Task: estimate the r²SCAN result for AlGaMgS$_4$ (space group No. 82).
Answer: C$_V$ at 50 K 31.5 J/(mol K), C$_V$ at 100 K 74.9 J/(mol K), C$_V$ at 200 K 128.8 J/(mol K), C$_V$ at 298 K 150.5 J/(mol K), C$_V$ at 600 K 168.0 J/(mol K) and C$_V$ at 1000 K 172.2 J/(mol K)

Q: What does r²SCAN give for TiHfSi$_2$O$_8$ (space group No. 119)?
A: The C$_V$ at 50 K is 16 J/(mol K), the C$_V$ at 100 K is 66 J/(mol K), the C$_V$ at 200 K is 150 J/(mol K), the C$_V$ at 298 K is 198 J/(mol K), the C$_V$ at 600 K is 262 J/(mol K) and the C$_V$ at 1000 K is 284 J/(mol K).

Q: What does r²SCAN+DMFT at 600 K with a fixed double counting give for MnV$_4$ (space group No. 87) (double counting: fixed, bands: r2scan, kelvin: 600)?
A: The smaller of the magnetic-ion shares of the valence and conduction band edge states in DMFT, taken as 0 when no gap exists or a wide band sets it is 0.00 % and the electronic heat capacity coefficient by DMFT is 15.5 mJ/(mol K²).

Task: estimate the r²SCAN+rVV10 result for In$_5$Te$_3$ (space group No. 63).
Answer: formation energy relative to the convex hull 114 meV/atom, crystal binding energy relative to isolated atoms 2.81 eV atom⁻¹, density of states at the Fermi level 0.32 per eV per atom, bare linear specific-heat coefficient γ$_b$ 6.00 mJ/(mol K²), D$_{calc}$ 6.71 g/cm3 and formation enthalpy with spin-orbit coupling -0.210 eV atom⁻¹

Q: What does r²SCAN give for AgAsO$_2$ (space group No. 5)?
A: The S$_{vib}$(50 K) is 18.4 J/(mol K), the S$_{vib}$(100 K) is 44.0 J/(mol K), the S$_{vib}$(200 K) is 84.4 J/(mol K), the S$_{vib}$(298 K) is 114.8 J/(mol K), the S$_{vib}$(600 K) is 176.4 J/(mol K) and the S$_{vib}$(1000 K) is 225.2 J/(mol K).

Task: estimate the r²SCAN result for CrBa$_3$N$_3$ (space group No. 63).
Answer: formation energy relative to the convex hull 125 meV/atom, crystal binding energy relative to isolated atoms 4.24 eV atom⁻¹, density of states at the Fermi level 0.37 per eV per atom, bare linear specific-heat coefficient γ$_b$ 6.09 mJ/(mol K²) and D$_{calc}$ 5.71 g/cm3

Task: estimate the r²SCAN+rVV10 result for IrSr$_2$Ba (space group No. 8).
Answer: formation energy relative to the convex hull 69 meV/atom, crystal binding energy relative to isolated atoms 3.55 eV atom⁻¹, density of states at the Fermi level 0.54 per eV per atom, bare linear specific-heat coefficient γ$_b$ 5.08 mJ/(mol K²), D$_{calc}$ 4.74 g/cm3 and formation enthalpy with spin-orbit coupling -0.084 eV atom⁻¹

Task: estimate the PET-MAD, harmonic, at constant volume, on a structure that the potential relaxed and DFT didn't result for PtZnBaTe$_3$ (space group No. 36).
Answer: lattice specific heat C$_v$ at 298 K (harmonic phonons, ML potential) 145.8 J/(mol K)